According to r²SCAN+rVV10, AlBa$_{2}$SbSe$_{5}$ (space group Cmc2$_{1}$, orthorhombic) has a Cv (T = 50 K) of 100.8 J/(mol K), a Cv (T = 100 K) of 166.5 J/(mol K), a Cv (T = 200 K) of 204.3 J/(mol K), a Cv (T = 298 K) of 215.1 J/(mol K), a Cv (T = 600 K) of 222.3 J/(mol K) and a Cv (T = 1000 K) of 223.2 J/(mol K).

According to r²SCAN+rVV10, hexagonal LaCl$_{3}$ (space group P6$_{3}$/m, hexagonal) has a Cv (T = 50 K) of 28.4 J/(mol K), a Cv (T = 100 K) of 65.2 J/(mol K), a Cv (T = 200 K) of 88.8 J/(mol K), a Cv (T = 298 K) of 94.4 J/(mol K), a Cv (T = 600 K) of 98.4 J/(mol K) and a Cv (T = 1000 K) of 99.2 J/(mol K). Measurements on it find a heat capacity of 24.76 cal/(mol K) (298 K).

According to r²SCAN+U, FeMnCaF$_{6}$ (space group P4$_{2}$nm, tetragonal) has a Cv (T = 50 K) of 40.5 J/(mol K), a Cv (T = 100 K) of 101.7 J/(mol K), a Cv (T = 200 K) of 170.1 J/(mol K), a Cv (T = 298 K) of 196.2 J/(mol K), a Cv (T = 600 K) of 216.9 J/(mol K) and a Cv (T = 1000 K) of 221.4 J/(mol K).

According to DFT-r2SCAN, Zr5Pb3O (space group P63/mcm) has a Cv (T = 50 K) of 79.2 J/(mol K), a Cv (T = 100 K) of 155.7 J/(mol K), a Cv (T = 200 K) of 202.5 J/(mol K), a Cv (T = 298 K) of 214.2 J/(mol K), a Cv (T = 600 K) of 221.4 J/(mol K) and a Cv (T = 1000 K) of 223.2 J/(mol K).